First-principles data

With r2SCAN, we obtain for CsY2Sc2GeS4 [R-3m, #166] a total spin moment of 0.00 μB per formula unit.

With LAK, we obtain for NaFeNb2O6 [P4/mmm, #123] (remark: another spin order may be lower) a magnetic moment of 3.23 μB per formula unit.

Calculations on LiCu4Mg9BeGa5Te20 [I-4, #82] with r2SCAN+rVV10 yield a net moment of 0.00 μB per formula unit.

Calculations on Zr3TaN4 [P4/mmm, #123] with r2SCAN yield a net moment per formula unit of 0.00 μB.

With r2SCANh, we obtain for RaTi2O5 [Pnma] a net magnetic moment of 0.00 μB per formula unit.

Calculations on LaPt3P [I4mm] with r2SCAN yield a magnetic moment of 0.00 μB per formula unit.

With PBE+U, we obtain for EuSrAl2O5 [P4/mmm] (remark: another spin order may be lower) a net magnetic moment per formula unit of 7.00 μB.

With SOGGA, we obtain for CoCuAu8 [Cmmm, #65] (remark: not the ground state) a total magnetic moment of 1.58 μB/formula unit.

Calculations on Zr2V3Ni [R-3m, #166] with r2SCAN (remark: the magnetic order is undecided) yield a total spin moment of 0.00 μB/formula unit.

With r2SCAN, we obtain for Sr2MgRhO6 [I4/m] a net moment per formula unit of 0.00 μB.

Calculations on ThNF [R-3m, #166] with r2SCAN+rVV10 yield a total magnetic moment of 0.00 μB/formula unit.

With r2SCAN, we obtain for AuNpN [P4/nmm, #129] a magnetic moment of 2.97 μB per formula unit.